{"formula": "orthorhombic Bi2Ca", "sg": "Cmcm", "xc": "GGA-PBEsol", "modulus of elasticity in shear [GPa]": 22, "E-modulus [GPa]": 56}